Simulation summary

Calculations on a ZrB2/Si(001) Schottky junction with r2SCAN with HSE06 band edges (remark: this method failed its lab check) yield an electron barrier of 0.42 eV and a hole barrier of 0.70 eV.

With DFT-PBEsol, we obtain for La2AgCu intermetallic in P4/mmm a density of states within about 0.2 eV of the Fermi level of 0.968 states/eV per atom, a mean Fermi velocity of 3.797 10⁵ m/s, a shear modulus (Hill average) of 17.68 GPa, a Young's modulus (Hill average) of 48.15 GPa, an elastic constant C11 of 82.12 GPa and an elastic constant C12 of 51.52 GPa.

Calculations on amorphous SiO2/largely crystalline HfO2 with an oxide layer of 50% Ag and 50% Tl with DFT (r2SCAN) (remark: a learned potential made the glass) yield a threshold shift of -0.949 V, an added thickness of 2.260 Å and an energy per cation from its crystalline oxide of -0.414 eV.

With r2SCAN+rVV10, we obtain for the (10-11) surface of Ni2Se3 in R-3c (5.0 Å film) a density of states within about 0.2 eV of the Fermi level of 0.671 states/eV per atom.

Calculations on tantalum iridium silicide (TaIrSi) in F-43m with BLYP yield an electron effective mass of 0.26 m_e.

With r2SCAN with HSE06 band edges, we obtain for the H_i defect in strontium zinc fluoride (SrZnF4) in I41/a (in the growth that favours it most) a formation energy with Fermi level at valence band top (charge +1) of -3.39 eV and a formation energy with Fermi level at valence band top (charge -1) of 7.20 eV.

With DFT (r2SCAN), we obtain for uranium manganese silicide (UMn2Si2) in I4/mmm an electrons per atom (filled shells, U 6d) of 3.0, a band centre from the Fermi level (filled shells, U 6d) of -2.96 eV, an electrons per atom (filled shells, U 5f) of 2.9, a band centre from the Fermi level (filled shells, U 5f) of -0.55 eV, an electrons per atom (filled shells, Mn 3d) of 5.7 and a band centre from the Fermi level (filled shells, Mn 3d) of -2.59 eV.

Calculations on Ca4Mg3Zn2 in C2/m with DFT (r2SCAN) yield a field gradient Vzz (Zn) of 1.57 ×10²¹ V/m², a field gradient's asymmetry (Zn) of 0.25, a quadrupole coupling size (Zn) of 4.64 MHz and a highest NQR line (Zn) of 1.38 MHz.